molybdenum trioxide (MoO₃) in Cmcm, #63, (111) surface, half a plane of O termination above O and O, from the bulk band edges; r²SCAN; surface IP 8.21 eV [expt.: MoO3 (Pnma): surface ionisation energy 9.5 eV]
AgS₄SrTa (100) surface in P2₁/m, #11, d_slab = 11.8 Å; r²SCAN; surface IP 6.03 eV
Al₃InP₄ (110) surface in P4̄3m, #215, P termination above 2 Al, from the bulk band edges; r²SCAN; surface IP 5.89 eV
Ag2Pd(NO2)4 in P21/c, (001) surface, ending in O (out of AgN2O) over O, AgN2 (out of AgN2O) and 3 O, from the bulk band edges; HSE; surface IP 7.49 eV